DFT results

tetragonal BaCuPS₄ [I4̄, #82] by r2SCAN+rVV10 -> unit cell volume 359.1 Å³, number of atoms in the cell 14, volume per atom 25.65 Å³
orthorhombic Cu₂CdTiSe₄ [Pmm2, #25] by PBEsol -> unit cell volume 182.9 Å³, number of formula units Z 1
cubic TiIrAgCu [F4̄3m, #216] by r2SCAN+SOC -> unit cell volume 233.2 Å³, number of atoms in the cell 16
W4S3Se5 [Pm] by PBE+D3(BJ) -> unit cell volume 226.4 Å³, number of formula units Z 1, volume per atom 18.87 Å³
tetragonal MgHfZn [P4/nmm, #129] by HISS -> unit cell volume 117.2 Å³, number of atoms in the cell 6
CdZn3S4 [P-43m] by HSE06+D3 -> unit cell volume 163.6 Å³, number of formula units Z 1, volume per atom 20.45 Å³
rhombohedral Ti₆Sn₂C₅ [R3̄m, #166] by r²SCAN -> unit cell volume (hexagonal axes) 498.8 Å³, number of formula units Z 3
trigonal ordered GaSb₀.₅As₀.₅ [P3m1, #156] by PBE -> unit cell volume (4 atoms) 107.8 Å³, volume per atom 26.94 Å³
cubic K₃NaH₄ [Pm3̄m, #221] by PBEsol -> unit cell volume 159.7 Å³, number of formula units Z 1
Cs3GeSb3 [Cm] by PBEsol -> unit cell volume 570.2 Å³, number of formula units Z 2
RbTeOF5 [P1] by r²SCAN -> unit cell volume 131.0 Å³, number of formula units Z 1, volume per atom 16.38 Å³
BaAl4O7 [C2/c] by r²SCAN -> unit cell volume (Z = 4) 663.1 Å³
trigonal ordered Mg₀.₂₅Zn₀.₇₅Se [P3m1, #156] by r2SCAN+D4 -> unit cell volume (8 atoms) 186.9 Å³, volume per atom 23.36 Å³
triclinic Zn₃(PO₄)₂ [P1̄, #2] by r²SCAN -> unit cell volume 288.9 Å³, number of atoms in the cell 26
rhombohedral Ga₅AlAs₃Sb₃ [R3, #146] by PET-OMat-S (machine-learned potential) -> unit cell volume (hexagonal axes) 971.1 Å³, number of formula units Z 3, volume per atom 26.97 Å³
tetragonal ordered ScAl₀.₅Ga₀.₅As₂ [P4/mmm, #123] by PET-MAD-S 1.6 (machine-learned potential) -> unit cell volume 159.6 Å³, number of atoms in the cell 8